We ran r²SCAN+SOC on electron carriers in Zn$_{2}$SiO$_{5}$ (space group Imm2) and found that its peak relaxation-time-normalized power factor at room temperature is 3.0 ×10¹⁰ W/(m K² s), its peak relaxation-time-normalized power factor at 600 K is 8.1 ×10¹⁰ W/(m K² s) and its peak relaxation-time-normalized power factor at 900 K is 14 ×10¹⁰ W/(m K² s).
When p-type transport in Cu$_{2}$ZnO$_{4}$ (space group I4$_{1}$/amd) is calculated with r²SCAN+SOC (remark: The undoped crystal's own electrons and holes change the coefficient by 10 μV/K or more up to 10¹⁹ per cm³ at 600 K and up to 10²⁰ at 900 K, and the second set's often at heavier doping and lower temperature too. Those values, of which some even have their sign reversed, hang on the gap, and on giving electrons and holes the same relaxation time. r2SCAN usually makes a gap too narrow. HSE06 gives these bands a gap of 2.26 eV), the peak relaxation-time-normalized power factor at room temperature is 39 ×10¹⁰ W/(m K² s), the peak relaxation-time-normalized power factor at 600 K is 54 ×10¹⁰ W/(m K² s) and the peak relaxation-time-normalized power factor at 900 K is 58 ×10¹⁰ W/(m K² s).
When electron carriers in Ba$_{3}$Mg$_{2}$Cu$_{2}$Sb$_{4}$ (space group P-3m1) is calculated with HSE06+SOC, the peak relaxation-time-normalized power factor at room temperature is 19 ×10¹⁰ W/(m K² s), the peak relaxation-time-normalized power factor at 600 K is 48 ×10¹⁰ W/(m K² s) and the peak relaxation-time-normalized power factor at 900 K is 74 ×10¹⁰ W/(m K² s).
We ran HSE06+SOC on holes in CdGaAsS (space group R3m) and found that its peak τ-scaled power factor σS²/τ at room temperature under the constraint abs(S) ≥ 100 μV K⁻¹ is 3.8 ×10¹⁰ W/(m K² s).
When p-type transport in Ag$_{4}$SiO$_{4}$ (space group P4$_{2}$/n) is calculated with HSE06+SOC, the peak relaxation-time-normalized power factor at room temperature is 8.5 ×10¹⁰ W/(m K² s), the peak relaxation-time-normalized power factor at 600 K is 21 ×10¹⁰ W/(m K² s) and the peak relaxation-time-normalized power factor at 900 K is 28 ×10¹⁰ W/(m K² s).
When electron carriers in cubic Mg$_{2}$Sn is calculated with r²SCAN+SOC (remark: The undoped crystal's own electrons and holes change the coefficient by 10 μV/K or more up to 10¹⁹ per cm³ at 300 K, up to 10²⁰ at 600 K and up to 10²⁰ at 900 K, and the second set's often at heavier doping and lower temperature too. Those values hang on the gap, and on giving electrons and holes the same relaxation time. r2SCAN usually makes a gap too narrow. HSE06 gives these bands a gap of 0.03 eV), the peak τ-scaled power factor σS²/τ at room temperature under the constraint abs(S) ≥ 100 μV K⁻¹ is 10 ×10¹⁰ W/(m K² s) and the peak τ-scaled power factor σS²/τ at 600 K under the constraint abs(S) ≥ 100 μV K⁻¹ is 60 ×10¹⁰ W/(m K² s).
We ran r²SCAN+SOC on electron carriers in SeS$_{2}$ (space group C2) and found that its peak relaxation-time-normalized power factor at room temperature is 16 ×10¹⁰ W/(m K² s), its peak relaxation-time-normalized power factor at 600 K is 48 ×10¹⁰ W/(m K² s) and its peak relaxation-time-normalized power factor at 900 K is 73 ×10¹⁰ W/(m K² s).
When electron carriers in TmP (space group Fm-3m) is calculated with HSE06, the peak relaxation-time-normalized power factor at room temperature is 2.9 ×10¹⁰ W/(m K² s), the peak relaxation-time-normalized power factor at 600 K is 10 ×10¹⁰ W/(m K² s) and the peak relaxation-time-normalized power factor at 900 K is 21 ×10¹⁰ W/(m K² s).
We ran HSE06+SOC on electrons in La3NbO7 (space group Pnma) and found that its peak relaxation-time-normalized power factor at room temperature is 13 ×10¹⁰ W/(m K² s), its peak relaxation-time-normalized power factor at 600 K is 24 ×10¹⁰ W/(m K² s) and its peak relaxation-time-normalized power factor at 900 K is 35 ×10¹⁰ W/(m K² s).
When p-type transport in EuGe2-type SrGe$_{2}$ is calculated with r²SCAN+SOC (remark: The undoped crystal's own electrons and holes change the coefficient by 10 μV/K or more up to 10²⁰ per cm³ at 300 K, up to 10²⁰ at 600 K and up to 10²⁰ at 900 K, and the second set's often at heavier doping and lower temperature too. Those values, of which some even have their sign reversed, hang on the overlap, and on giving electrons and holes the same relaxation time. r2SCAN can close a real gap. HSE06 gives these bands no gap), the peak relaxation-time-normalized power factor at room temperature is 1.0 ×10¹⁰ W/(m K² s), the peak relaxation-time-normalized power factor at 600 K is 3.3 ×10¹⁰ W/(m K² s) and the peak relaxation-time-normalized power factor at 900 K is 7.4 ×10¹⁰ W/(m K² s).
When electrons in marcasite-type RuP2 (space group Pnnm) is calculated with HSE06+SOC, the peak relaxation-time-normalized power factor at room temperature is 7.7 ×10¹⁰ W/(m K² s), the peak relaxation-time-normalized power factor at 600 K is 21 ×10¹⁰ W/(m K² s) and the peak relaxation-time-normalized power factor at 900 K is 43 ×10¹⁰ W/(m K² s).
When electron carriers in ordered ZrSe$_{0.5}$S$_{1.5}$ (space group C2/m) is calculated with HSE06+SOC, the peak relaxation-time-normalized power factor at room temperature is 14 ×10¹⁰ W/(m K² s), the peak relaxation-time-normalized power factor at 600 K is 37 ×10¹⁰ W/(m K² s) and the peak relaxation-time-normalized power factor at 900 K is 57 ×10¹⁰ W/(m K² s).
When p-type transport in Sr$_{2}$LaNbO$_{6}$ (space group P2$_{1}$/c) is calculated with HSE06+SOC (remark: The holes are so heavy that they may hop rather than move in bands, which the calculation assumes), the peak relaxation-time-normalized power factor at room temperature is 15 ×10¹⁰ W/(m K² s) and the peak relaxation-time-normalized power factor at 600 K is 18 ×10¹⁰ W/(m K² s).
When electron carriers in defect chalcopyrite ZnIn$_{2}$Te$_{4}$ is calculated with HSE06+SOC, the peak relaxation-time-normalized power factor at room temperature is 9.7 ×10¹⁰ W/(m K² s), the peak relaxation-time-normalized power factor at 600 K is 34 ×10¹⁰ W/(m K² s) and the peak relaxation-time-normalized power factor at 900 K is 62 ×10¹⁰ W/(m K² s).
We ran HSE06+SOC on electrons in GaSiO3 (space group P-31m) and found that its peak relaxation-time-normalized power factor at room temperature is 9.8 ×10¹⁰ W/(m K² s), its peak relaxation-time-normalized power factor at 600 K is 29 ×10¹⁰ W/(m K² s) and its peak relaxation-time-normalized power factor at 900 K is 45 ×10¹⁰ W/(m K² s).
When electron carriers in AsTeSe (space group C2/m) is calculated with r²SCAN+SOC (remark: The undoped crystal's own electrons and holes change the coefficient by 10 μV/K or more up to 10¹⁸ per cm³ at 300 K, up to 10¹⁹ at 600 K and up to 10²⁰ at 900 K, and the second set's often at heavier doping and lower temperature too. Those values, of which some even have their sign reversed, hang on the gap, and on giving electrons and holes the same relaxation time. r2SCAN usually makes a gap too narrow. HSE06 gives these bands a gap of 0.43 eV), the peak τ-scaled power factor σS²/τ at room temperature under the constraint abs(S) ≥ 100 μV K⁻¹ is 15 ×10¹⁰ W/(m K² s).